Simulation summary

* SrZn4Sn [F-43m]: DFT (r2SCAN) unit cell volume 492.0 Å³, number of formula units Z 4
* B2AsP [Pmc21]: MS1 unit cell volume 101.3 Å³, number of formula units Z 2
* Al4As3P [P-43m]: DFT (PBEsol) unit cell volume 178.6 Å³, number of formula units Z 1
* HfMgTi2P2 [I4mm]: SevenNet-0 (machine-learned potential) unit cell volume (Z = 2) 192.6 Å³